Simulation summary

HgCrF₅ (No. 15); r2SCAN+U; Cr-site μ_spin magnitude (incl. SOC) 2.39 μ_B
Y₃Mg₂Ni₂ (No. 65); r²SCAN; formation energy per atom -0.3 eV/atom
AuCu₂InSn₄ (No. 164), (112̄0) surface, 10.8 Å film; BEEF-vdW (remark: doubtful: it includes the strain energy of another functional's geometry); surface energy σ 0.5 J/m2
CaAs (No. 189), Se substituting for As, site 4h at 1/3 2/3 0.22, in the growth that favours it most; r2SCAN+rVV10 with HSE06 band edges; formation energy at the VBM for charge state -1 0.88 eV
LaPdCuZn (R3m), -3.6% biaxial strain in the (11-20) plane, other dimensions held; r²SCAN; lowest q = 0 optical phonon frequency ν_opt (minus sign if imaginary) 90.01 cm-1
AgRhSe2 (R-3m); HSE06 with spin–orbit coupling; intrinsic thermopower at 600 K with a scattering rate proportional to the density of states -533 uV/K; intrinsic thermopower at 900 K with a scattering rate proportional to the density of states -401 uV/K
NiCu₁₂Au₃ (No. 123); r²SCAN; avg. Bader vol. (Ni) 11.6 Å³; avg. Bader vol. (Cu) 11.3 Å³; avg. Bader vol. (Au) 17.9 Å³
L12 VRh₃, +2.4% uniaxial strain along [001], other dimensions held; LDA; lowest q = 0 optical phonon frequency ν_opt (minus sign if imaginary) 102.0 cm-1
Bi₂FeTe₅ (No. 139); r2SCAN+rVV10; net magnetic moment μ 0.0 μ_B/atom
V₃Mo₅ (No. 229); PET-OMAD-S (machine-learned potential); formation energy per atom -0.1 eV/atom
Mg₂Pd₃Sb (No. 164), -2.4% biaxial strain in the (0001) plane; r²SCAN; lowest q = 0 optical phonon frequency ν_opt (minus sign if imaginary) 78.11 cm-1
La2RhPdAu (P21/m); r²SCAN; principal EFG component V_zz at the Rh site -12.3 ×10²¹ V/m²; Rh quadrupolar asymmetry parameter η_Q 0.88; principal EFG component V_zz at the Pd site 9.59 ×10²¹ V/m²; unsigned quadrupole coupling constant (QCC) of Pd 153 MHz; frequency of the uppermost Pd NQR line 45.9 MHz
Ta₂PdS₆ (No. 12); r2SCAN+rVV10; L* (CIELAB colour) 65; CIE 1976 a* coordinate -2; b* value 1; C*_ab 2
Na₆FeO₄ (No. 36); r2SCAN+U (remark: the magnetic order is undecided); net magnetic moment μ 0.4 μ_B/atom
Cu2CdSiS4 (I-42m); HSE06; formation energy per atom -0.7 eV/atom
non-crystalline Ta₁₆.₉Si₉.₄Al₂.₅La₂.₅O₆₈.₇; r2SCAN+rVV10 (remark: a learned potential made the glass); electronic dielectric constant ε_el 3.33; static dielectric constant ε_0 11.7
C4H4Al2Br6N2 (P21/c); r2SCAN+rVV10 shifted to the HSE06 gap; direct absorption onset at α = 1 μm⁻¹ 3.13 eV; theoretical onset–gap separation (E_onset − E_gap) 0.09 eV; direct absorption onset at α = 10 μm⁻¹ 3.50 eV; coefficient of direct absorption for 589 nm light 0.00 per μm; ideal solar cell efficiency η (thickness L = 0.5 μm, direct absorption) 3.2 %
LaZnInSe₃ (No. 62); r2SCAN+rVV10; electron DOS effective mass 1.3 m0; effective density of states for electrons at room temperature 3.6e+19 cm^-3; energy offset of the second conduction band from the first 0.00 eV; m_h 0.91 m0; m_h* (DOS) 1.1 m0; effective DOS N_v (T = 300 K) 2.9e+19 cm^-3
Li3Ca2MoO6 (C2/m); r2SCAN+U; volume per atom 11 Å3/atom
CuCrTiO4 (C2/m); r2SCAN+U (remark: the magnetic order is undecided); net magnetic moment μ 0.1 μ_B/atom
Au₄SnO₄ (No. 86); HSE06; theoretical energy gap 0.9 eV
Mn₂(PO₄)₃ (No. 148); r2SCAN+U; DOS at E_F 0.43 per eV per atom
Cu₃Ag₁₇ (No. 1); r²SCAN; formation energy per atom 0.1 eV/atom
MnCuAu2 (P4/mmm); r²SCAN; principal EFG component V_zz at the Mn site 0.24 ×10²¹ V/m²; Mn quadrupolar asymmetry parameter η_Q 0.00; unsigned quadrupole coupling constant (QCC) of Mn 1.89 MHz; frequency of the uppermost Mn NQR line 0.566 MHz; principal EFG component V_zz at the Cu site 0.88 ×10²¹ V/m²; Cu quadrupolar asymmetry parameter η_Q 0.00